DFT results

According to GW (G0W0@r2SCAN), Ga₂B₃N₅ (Cm) (-1.5% biaxial strain parallel to (010)) has a computed smallest direct gap of 5.326 eV. According to DD-PBE0, GeSi₃O₈ (Cmmm) (same cell size and shape as SnSi₃O₈) has a computed smallest direct gap of 5.503 eV. According to DFT (r2SCAN), Pb₅SeTe₄ (C2/m) (+1% biaxial strain parallel to (010)) has a computed smallest direct gap of 1.008 eV. According to GW (G0W0@PBE), Ga₄CdP₄Se (R3m) (uniaxial strain ε = -1% along [0001]) has a computed smallest direct gap of 2.118 eV. At the evGW0@r2SCAN level, Zn4SiGe3O12 (Cm) shows a computed smallest direct gap of 5.874 eV. According to TPSSh, Ga₂B₂As₂PSb (P2) has a computed smallest direct gap of 0.448 eV. According to GLLB-SC, Cs2Hg2Br2I3Cl (Pm) (+1.6% uniaxial strain along [001], other dimensions held) has a computed smallest direct gap of 3.621 eV. At the QSGW level, Na2SeS (P63mc) (+1.6% biaxial strain in the (10-10) plane) shows a computed smallest direct gap of 3.346 eV. At the hybrid DFT (HSE06) level, Ga3B2As5 (Imm2) shows a computed smallest direct gap of 1.396 eV. At the evGW@r2SCAN level, α-cristobalite GeO₂ (P4₁2₁2) shows a computed smallest direct gap of 7.666 eV. Experiment gives GeO2 (rutile, P42/mnm) a band gap of 4.6 eV. According to hybrid DFT (HSE06), Y2Se2Te (P-3m1) (on the lattice of Y2S2Te) has a computed smallest direct gap of 2.232 eV. At the rVV10 level, C₄Cl₃CoO₄Ge (R3) (1 GPa) shows a computed smallest direct gap of 2.548 eV. According to hybrid DFT (HSE06), AlScIn₂O₆ (R-3) has a computed smallest direct gap of 4.042 eV. At the DFT (r2SCAN) level, Cd2HgZnSe3S (Pmm2) (-2.4% biaxial strain in the (001) plane) shows a computed smallest direct gap of 0.592 eV. According to DD-RSH-CAM, rutile SnO₂ (uniaxial strain ε = -2% along [001]) has a computed smallest direct gap of 4.177 eV. In experiments on SnO2 (P42/mnm), the band gap is 3.5 eV (n-type electrode). At the mBJ level, wurtzite InN (P6₃mc) (-4.5% biaxial strain parallel to (10-10)) shows a computed smallest direct gap of 0.827 eV. In the lab, unstrained InN (P63mc) shows a band gap of 0.7 eV (approximate). At the GW (G0W0@HSE06) level, stannite CdCu₂SiTe₄ (+3% biaxial strain parallel to (110)) shows a computed smallest direct gap of 0.958 eV. At the HISS level, SnMgS₂ (R-3m) (2 GPa) shows a computed smallest direct gap of 1.094 eV. At the GW (G0W0@r2SCAN) level, NbKO₃ (P4mm) (strained +3.6% in shear between [110] and [001]) shows a computed smallest direct gap of 4.539 eV. According to HSE12, Hg₃PI₃ (Pm) (same cell size and shape as Hg₃AsI₃) has a computed smallest direct gap of 1.582 eV and a hole mass (harmonic mean over directions) of 0.477 m_e. According to DD-r2SCANH, AlGeO₃ (P-31m) (10 GPa) has a computed smallest direct gap of 7.235 eV. At the DD-RSH-CAM level, Ga₂Au₂S₃Te (C2) shows a computed smallest direct gap of 1.847 eV. According to hybrid DFT (HSE06), PbCdO₃ (R-3) (same cell size and shape as CdSnO₃) has a computed smallest direct gap of 1.550 eV. According to DFT-LDA, Al₂Ga₅InP₈ (R3m) has a computed smallest direct gap of 0.938 eV. At the r2SCAN+D3(BJ) level, TiHf₃O₈ (C2/m) (-1.6% biaxial strain parallel to (001)) shows a computed smallest direct gap of 3.098 eV. At the DD-r2SCANH level, MgRaAsH (P3m1) shows a computed smallest direct gap of 3.297 eV. According to DFT (r2SCAN), KInBa2Br6 (R3) has a computed smallest direct gap of 3.948 eV. At the DFT-LDA level, Hg₂Mg₃Se₃Te₂ (Cm) shows a computed smallest direct gap of 0.255 eV. According to SOGGA, PbTl₂HgCl₄ (C2/m) has a computed smallest direct gap of 2.141 eV. At the hybrid DFT (HSE06) level, HgMgO₂ (R-3m) (8 GPa) shows a computed smallest direct gap of 3.556 eV. At the HSEsol level, an isolated sheet of BiInSnTe₄ (+2% uniaxial strain along the shortest lattice vector) shows a computed smallest direct gap of 1.408 eV, an energy relative to the unstrained cell of -3.062 meV/atom and a uniaxial stress, positive in tension of 0.300 N/m. According to DFT (PBEsol), Zn₄BeS₄Se (Imm2) has a computed smallest direct gap of 2.123 eV.